| formula | symmetry | theory | result |
|---|---|---|---|
| monoclinic intermetallic Mg8NiPt2 | C2/m | r²SCAN | L* (CIELAB colour) 88; CIE a* -1; b* (CIELAB color) 2; C* (CIELAB color) 2 |
| hexagonal CuLa3GeS7 | P63 | r²SCAN | splitting of the top two valence bands 0.00 eV |